Computed values

At the r2SCAN meta-GGA level, tetragonal Co₃Ni₄ (I4/mmm) shows a formation energy relative to the convex hull of 19 meV atom⁻¹, an atomisation energy per atom of 4.69 eV/atom, a N(EF) of 0.88 per eV per atom, a band-structure Sommerfeld coefficient γ_band of 14.56 mJ/(mol K²) and a density of 9.22 g/cm^3.
At the r2SCAN meta-GGA level, hexagonal LaPdZn (P6₃/mmc) shows a formation energy relative to the convex hull of 15 meV atom⁻¹, an atomisation energy per atom of 3.88 eV/atom, a N(EF) of 0.61 per eV per atom, a band-structure Sommerfeld coefficient γ_band of 4.32 mJ/(mol K²) and a density of 7.64 g/cm^3.
At the r²SCAN+U level, tetragonal YbMnO₄ (I4₁/amd) shows a formation energy relative to the convex hull of 182 meV atom⁻¹, a N(EF) of 0.26 per eV per atom, a band-structure Sommerfeld coefficient γ_band of 3.72 mJ/(mol K²), a density of 6.39 g/cm^3 and a formation energy with SOC of -2.312 eV/atom.
According to r²SCAN+rVV10, K2TlUTe4 (P2/m) has a formation energy relative to the convex hull of 49 meV atom⁻¹, an atomisation energy per atom of 3.47 eV/atom, a N(EF) of 0.49 per eV per atom, a band-structure Sommerfeld coefficient γ_band of 9.28 mJ/(mol K²), a density of 5.81 g/cm^3 and a formation energy with SOC of -0.940 eV/atom.
At the r2SCAN meta-GGA level, tetragonal MgTiPt₁₄ (P4/mmm) shows a formation energy relative to the convex hull of 40 meV atom⁻¹, an atomisation energy per atom of 5.77 eV/atom, a N(EF) of 1.05 per eV per atom, a band-structure Sommerfeld coefficient γ_band of 39.8 mJ/(mol K²), a density of 19.15 g/cm^3 and a formation energy with SOC of -0.388 eV/atom.
At the r²SCAN+rVV10 level, monoclinic Rb₄PuO₄ (C2/m) shows a formation energy relative to the convex hull of 2 meV atom⁻¹, an atomisation energy per atom of 4.11 eV/atom, a N(EF) of 0.10 per eV per atom, a band-structure Sommerfeld coefficient γ_band of 2.07 mJ/(mol K²), a density of 4.33 g/cm^3 and a formation energy with SOC of -2.096 eV/atom.
According to r2SCAN meta-GGA, hexagonal Fe₂Pt (P6₃/mmc) has a formation energy relative to the convex hull of 121 meV atom⁻¹, an atomisation energy per atom of 5.13 eV/atom, a N(EF) of 0.51 per eV per atom, a band-structure Sommerfeld coefficient γ_band of 3.60 mJ/(mol K²), a density of 13.11 g/cm^3 and a formation energy with SOC of -0.120 eV/atom.
At the PBEsol+DMFT level, tetragonal CoPt₂Pd₂ (I4/mmm) (15 GPa) shows a Sommerfeld coefficient γ of 39.935 mJ/(mol K²).
According to r2SCAN meta-GGA, Ba2Mg15Al2 (R-3m) has a formation energy relative to the convex hull of 27 meV atom⁻¹, an atomisation energy per atom of 2.01 eV/atom, a N(EF) of 0.32 per eV per atom, a band-structure Sommerfeld coefficient γ_band of 14.2 mJ/(mol K²) and a density of 2.37 g/cm^3.
At the r2SCAN meta-GGA level, monoclinic ZrVO₄F (C2/m) shows a vibrational entropy at 50 K of 8.4 J/(mol K), a vibrational entropy at 100 K of 33.6 J/(mol K), a vibrational entropy at 200 K of 89.6 J/(mol K), a vibrational entropy at 298 K of 137.2 J/(mol K), a vibrational entropy at 600 K of 239.4 J/(mol K) and a vibrational entropy at 1000 K of 323.4 J/(mol K).
According to r2SCAN meta-GGA, amorphous Fe73B16Ta11 (remark: a learned potential made the glass) has a vibrational entropy at room temperature of 3.25 k_B per atom and a ZPE of 45.1 meV atom⁻¹.
According to r2SCAN meta-GGA, orthorhombic Cu₂PSe₃ (Imm2) has a formation energy relative to the convex hull of 46 meV atom⁻¹, an atomisation energy per atom of 3.28 eV/atom, a N(EF) of 0.26 per eV per atom, a band-structure Sommerfeld coefficient γ_band of 3.66 mJ/(mol K²) and a density of 5.32 g/cm^3.
According to r2SCAN meta-GGA, orthorhombic NiPt₃ (Pmmm) has a formation energy relative to the convex hull of 47 meV atom⁻¹, an atomisation energy per atom of 5.48 eV/atom, a N(EF) of 1.04 per eV per atom, a band-structure Sommerfeld coefficient γ_band of 9.84 mJ/(mol K²), a density of 18.64 g/cm^3 and a formation energy with SOC of -0.047 eV/atom.
According to r2SCAN meta-GGA, tetragonal Pt₂SbS₄ (I4₁/a) has a formation energy relative to the convex hull of 61 meV atom⁻¹, an atomisation energy per atom of 4.05 eV/atom, a N(EF) of 0.32 per eV per atom, a band-structure Sommerfeld coefficient γ_band of 5.32 mJ/(mol K²), a density of 7.90 g/cm^3 and a formation energy with SOC of -0.364 eV/atom.
At the r2SCAN meta-GGA level, Sr2BiZrO6 (P21/c) shows a formation energy relative to the convex hull of 55 meV atom⁻¹, an atomisation energy per atom of 5.60 eV/atom, a N(EF) of 0.28 per eV per atom, a band-structure Sommerfeld coefficient γ_band of 6.5 mJ/(mol K²), a density of 6.46 g/cm^3 and a formation energy with SOC of -2.690 eV/atom.
At the r²SCAN+rVV10 level, amorphous Si54Al26Y14B6 oxynitride with 45% N (remark: a learned potential made the glass) shows a vibrational entropy at room temperature of 1.58 k_B per atom and a ZPE of 99.7 meV atom⁻¹.
According to r2SCAN meta-GGA, orthorhombic Cr₃B₄ (Immm) has a vibrational entropy at 50 K of 1.4 J/(mol K), a vibrational entropy at 100 K of 12.6 J/(mol K), a vibrational entropy at 200 K of 50.4 J/(mol K), a vibrational entropy at 298 K of 89.6 J/(mol K), a vibrational entropy at 600 K of 184.8 J/(mol K) and a vibrational entropy at 1000 K of 267.4 J/(mol K). When it is measured, the standard entropy is 91.8 J/(mol K) (orthorhombic, 298 K).
According to PBEsol+DMFT, orthorhombic PdAu₅ (Cmmm) has a Sommerfeld coefficient γ of 4.536 mJ/(mol K²).
At the r2SCAN meta-GGA level, Ca4RuAg (C2/c) shows a formation energy relative to the convex hull of 73 meV atom⁻¹, an atomisation energy per atom of 2.96 eV/atom, a N(EF) of 0.57 per eV per atom, a band-structure Sommerfeld coefficient γ_band of 8.10 mJ/(mol K²) and a density of 3.50 g/cm^3.
According to r2SCAN meta-GGA, hexagonal Ca₃Au₂In₃ (P6̄2m) has a formation energy relative to the convex hull of 47 meV atom⁻¹, an atomisation energy per atom of 3.21 eV/atom, a N(EF) of 0.42 per eV per atom, a band-structure Sommerfeld coefficient γ_band of 7.92 mJ/(mol K²), a density of 7.03 g/cm^3 and a formation energy with SOC of -0.683 eV/atom.
At the a learned potential, harmonic, on a structure that the potential relaxed and DFT didn't level, monoclinic Ti₄Nb₂GaAlH₂ (C2) shows a MLIP ratio of the top to the bottom of the first phonon gap (1 if gapless) of 2.86, an EZP (ML potential) of 78.4 meV atom⁻¹ and a vibrational entropy at 298 K from a machine-learning potential of 225 J/(mol K).
According to r²SCAN+rVV10, Ce3IrI3 (I4132) has a formation energy relative to the convex hull of 0.0 meV atom⁻¹, an atomisation energy per atom of 4.88 eV/atom, a N(EF) of 0.19 per eV per atom, a band-structure Sommerfeld coefficient γ_band of 3.08 mJ/(mol K²) and a density of 6.90 g/cm^3.
According to r²SCAN+rVV10, monoclinic La₂Mg₂Sb₃ (C2/m) has a formation energy relative to the convex hull of 50 meV atom⁻¹, an atomisation energy per atom of 3.92 eV/atom, a N(EF) of 0.59 per eV per atom, a band-structure Sommerfeld coefficient γ_band of 9.66 mJ/(mol K²), a density of 5.54 g/cm^3 and a formation energy with SOC of -0.996 eV/atom.
According to r2SCAN meta-GGA, orthorhombic Y₆Ag₅Zn (Cmmm) has a formation energy relative to the convex hull of 2 meV atom⁻¹, an atomisation energy per atom of 3.71 eV/atom, a N(EF) of 0.54 per eV per atom, a band-structure Sommerfeld coefficient γ_band of 15.2 mJ/(mol K²) and a density of 6.66 g/cm^3.
At the r²SCAN+rVV10 level, glassy Al₂O₃-SiO₂-CaO (39.4 mol% SiO₂ and 19.7 mol% CaO, balance Al₂O₃) (remark: a learned potential made the glass) shows a vibrational entropy at room temperature of 1.76 k_B per atom and a ZPE of 91.8 meV atom⁻¹.
At the r2SCAN meta-GGA level, LaPdP (P63/mmc) shows a vibrational entropy at 50 K of 13.8 J/(mol K), a vibrational entropy at 100 K of 41.7 J/(mol K), a vibrational entropy at 200 K of 83.4 J/(mol K), a vibrational entropy at 298 K of 111.0 J/(mol K), a vibrational entropy at 600 K of 162.0 J/(mol K) and a vibrational entropy at 1000 K of 199.8 J/(mol K).
According to PBEsol+DMFT, orthorhombic VMnCo₆ (Amm2) has a Sommerfeld coefficient γ of 41.448 mJ/(mol K²).
According to r2SCAN meta-GGA, tetragonal Hf₄CuAu (P4/mmm) has a formation energy relative to the convex hull of 2 meV atom⁻¹, an atomisation energy per atom of 5.77 eV/atom, a N(EF) of 0.48 per eV per atom, a band-structure Sommerfeld coefficient γ_band of 6.78 mJ/(mol K²), a density of 13.88 g/cm^3 and a formation energy with SOC of -0.316 eV/atom.
At the r2SCAN meta-GGA level, tetragonal Pt₄In (I4/m) shows a formation energy relative to the convex hull of 62 meV atom⁻¹, an atomisation energy per atom of 5.31 eV/atom, a N(EF) of 0.87 per eV per atom, a band-structure Sommerfeld coefficient γ_band of 10.25 mJ/(mol K²), a density of 18.46 g/cm^3 and a formation energy with SOC of -0.266 eV/atom.
At the r2SCAN meta-GGA level, orthorhombic Sc₇BiP₅ (Cmcm) shows a formation energy relative to the convex hull of 0.0 meV atom⁻¹, an atomisation energy per atom of 5.13 eV/atom, a N(EF) of 0.30 per eV per atom, a band-structure Sommerfeld coefficient γ_band of 9.2 mJ/(mol K²), a density of 4.23 g/cm^3 and a formation energy with SOC of -1.478 eV/atom.
According to r²SCAN+DMFT at 600 K with a fixed double counting, rhombohedral Ti₇Mn₈Ga (R3m) has a magnetic-ion character at the poorer band edge in DMFT, set to 0 if gapless or if a wide band determines the gap of 0.00 % and an electronic heat capacity coefficient by DMFT of 74 mJ/(mol K²).
According to r2SCAN meta-GGA, Y4CuIn3 (P4/mmm) has a formation energy relative to the convex hull of 39 meV atom⁻¹, an atomisation energy per atom of 3.96 eV/atom, a N(EF) of 0.60 per eV per atom, a band-structure Sommerfeld coefficient γ_band of 11.44 mJ/(mol K²) and a density of 6.32 g/cm^3.